DFT results

orthorhombic Sr-Pd-Cd compound SrPdCd4 [Cmcm, No. 63] by r²SCAN => volume of the conventional unit cell (Z = 4) 577.2 Å³
AcIrB [Cmce] by GGA-PBE => volume of the conventional unit cell (24 atoms) 493.0 Å³, volume per atom 20.54 Å³
trigonal Mg-Mn-Pd compound Mg2MnPd3 [P-3m1, No. 164] by GGA-PBEsol (remark: not the ground state) => volume of the conventional unit cell (12 atoms) 180.8 Å³
monoclinic Bi6Se2Te7 [C2/m, No. 12] by r2SCAN+D3(BJ) => volume of the conventional unit cell (30 atoms) 1014 Å³
monoclinic Ni2PdSi4 (nickel palladium silicide) [Cm, No. 8] by GGA-PBEsol => volume of the conventional unit cell (Z = 2) 189.4 Å³
monoclinic MgHgZn2Te2Se2 [C2, No. 5] by DFT-LDA => volume of the conventional unit cell 425.5 Å³, number of formula units Z 2
tetragonal AuSbSn [P4/nmm, No. 129] by GGA-PBEsol => volume of the conventional unit cell (6 atoms) 143.7 Å³, volume per atom 23.95 Å³
hexagonal Nb-Mo-Co compound NbMo3Co3 [P-6m2, No. 187] by r²SCAN => volume of the conventional unit cell (Z = 1) 93.97 Å³
CoSe [P4/nmm] by PBE+D3(BJ) => volume of the conventional unit cell 67.59 Å³, number of formula units Z 2, volume per atom 16.90 Å³
monoclinic C10H12F4I2N2O2 [P2_1/c, No. 14] by r2SCAN+rVV10 => volume of the conventional unit cell 729.0 Å³, number of atoms in the cell 64
orthorhombic Li2O (lithium oxide) [Pnma, No. 62] by CHGNet 0.3.0 (machine-learned potential) => volume of the conventional unit cell 96.26 Å³, number of formula units Z 4, volume per atom 8.021 Å³
cubic Lu-Ni-Zn-In compound LuNiZnIn [F-43m, No. 216] by PET-OMat-S (machine-learned potential) => volume of the conventional unit cell 281.9 Å³, number of atoms in the cell 16
monoclinic C12H8Cl2N2O5 [Cc, No. 9] by r2SCAN+rVV10 => volume of the conventional unit cell 1191 Å³, number of atoms in the cell 116
tetragonal AuLi2AsO4 [P-42m, No. 111] by GGA-PBEsol => volume of the conventional unit cell 97.78 Å³, number of formula units Z 1
Ba2Sc2Mg15 [R-3m] by r²SCAN => volume of the conventional unit cell (hexagonal axes) 1541 Å³, number of atoms in the cell 57, volume per atom 27.04 Å³
trigonal Cs-Ag-Cd compound CsAg7Cd8 [P-31m, No. 162] by r2SCAN+rVV10 => volume of the conventional unit cell 371.8 Å³, number of formula units Z 1, volume per atom 23.24 Å³
Hf2Au3Rh [P4mm] by GGA-PBEsol => volume of the conventional unit cell 104.5 Å³, number of atoms in the cell 6, volume per atom 17.42 Å³
cubic Fe2AlGe (iron aluminum germanide) [Fm-3m, No. 225] by mBEEF => volume of the conventional unit cell 178.2 Å³, number of formula units Z 4
monoclinic SrTa3O4 (strontium tantalum oxide) [C2/m, No. 12] by r²SCAN => volume of the conventional unit cell (160 atoms) 2310 Å³
tetragonal SrCuF4 (strontium copper fluoride) [I4/mcm, No. 140] by GGA-PBEsol => volume of the conventional unit cell (Z = 4) 337.0 Å³
trigonal IrCuSbAs [P3m1, No. 156] by GGA-PBE => volume of the conventional unit cell (Z = 1) 76.30 Å³, volume per atom 19.08 Å³
cubic Au-Pd-Sn compound Au2PdSn [Fm-3m, No. 225] by SevenNet-0 (machine-learned potential) => volume of the conventional unit cell (16 atoms) 302.1 Å³
trigonal InGa3N3As [P3m1, No. 156] by r²SCAN => volume of the conventional unit cell 119.5 Å³, number of formula units Z 1, volume per atom 14.93 Å³
ErCuSn [F-43m] by GGA-PBEsol => volume of the conventional unit cell 261.6 Å³, number of atoms in the cell 12, volume per atom 21.80 Å³
tetragonal Ti-Mn-Pd compound Ti5Mn4Pd [P4/mmm, No. 123] by r²SCAN => volume of the conventional unit cell 138.7 Å³, number of formula units Z 1, volume per atom 13.87 Å³
WO3 [Pm-3m] by GGA-PBEsol => volume of the conventional unit cell (4 atoms) 55.23 Å³, volume per atom 13.81 Å³
monoclinic CuAlTeS [Cc, No. 9] by HSE06+D3 => volume of the conventional unit cell 347.5 Å³, number of formula units Z 4, volume per atom 21.72 Å³
cubic W-Al compound WAl [Fd-3m, No. 227] by GGA-PBEsol => volume of the conventional unit cell (16 atoms) 238.8 Å³
monoclinic CaLa3Pt2Si2 (calcium lanthanum platinum silicide) [Pm, No. 6] by GGA-PBEsol => volume of the conventional unit cell 196.6 Å³, number of formula units Z 1, volume per atom 24.58 Å³
rhombohedral HgSnCO [R3m, No. 160] by SevenNet-0 (machine-learned potential) => volume of the conventional unit cell (hexagonal axes) 203.6 Å³, number of formula units Z 3
Re4Fe2PtCo3 [P4mm] by PET-OMat-S (machine-learned potential) => volume of the conventional unit cell 130.4 Å³, number of formula units Z 1, volume per atom 13.04 Å³
cubic Mg-Zr-In compound MgZr2In [Fm-3m, No. 225] by r²SCAN => volume of the conventional unit cell 349.1 Å³, number of formula units Z 4